compound & space group & theory & result \\
\hline
intermetallic ReGa2 & P63/mmc & DFT-r2SCAN & unit cell volume (Z = 2) 96.03 Å³; volume per atom 16.00 Å³ \\
fluorite-type PtSn2 & Fm-3m & PET-OMAD-S (machine-learned potential) & unit cell volume (12 atoms) 268.2 Å³; volume per atom 22.35 Å³ \\
In6P3As2Sb & P3m1 & DFT-PBEsol & unit cell volume (Z = 1) 333.6 Å³; volume per atom 27.80 Å³ \\
Ba2ZrW2N6 (barium zirconium tungsten nitride) & R-3m & DFT-r2SCAN & volume of the conventional unit cell (hexagonal axes, 33 atoms) 593.0 Å³ \\
Ce3Cm5N8 & R-3m & DFT-r2SCAN & unit-cell volume (hexagonal axes) 773.3 Å³; number of atoms in the cell 48 \\
intermetallic YNi3Zn2 & P6/mmm & r²SCAN+rVV10 & volume of the unit cell 85.26 Å³; number of formula units Z 1; volume per atom 14.21 Å³ \\
intermetallic WCuPtNi & I-4m2 & DFT-PBEsol & volume of the conventional unit cell 104.2 Å³; number of formula units Z 2 \\
Tl2Ag2GeTe4 & Fmm2 & r²SCAN+rVV10 & unit cell volume (36 atoms) 1065 Å³ \\
Ca2Pd2Sn3Ge & Cm & DFT-r2SCAN & unit cell volume (16 atoms) 356.3 Å³; volume per atom 22.27 Å³ \\
Na2CaSc2S5 (sodium calcium scandium sulfide) & R3m & r²SCAN+rVV10 & unit-cell volume (hexagonal axes) 618.9 Å³; number of atoms in the cell 30 \\
FeB-type titanium monosilicide & - & SevenNet-0 (machine-learned potential) & unit cell volume (8 atoms) 119.6 Å³ \\
intermetallic Mg8Cu2Au & C2/m & DFT-r2SCAN & unit cell volume 415.4 Å³; number of atoms in the cell 22; volume per atom 18.88 Å³ \\
PbNbCSn & P3m1 & DFT-PBE & cell volume V 88.68 Å³; number of formula units Z 1; volume per atom 22.17 Å³ \\
bismuth arsenide & R3m & PW91 & cell volume (hexagonal axes, 6 atoms) 173.3 Å³ \\
intermetallic Co4Ga & I4/m & DFT-r2SCAN & unit cell volume 113.9 Å³; number of formula units Z 2 \\
GaIn4AsSb4 & Cm & DFT-r2SCAN & conventional cell volume 650.1 Å³; number of atoms in the cell 20; volume per atom 32.51 Å³ \\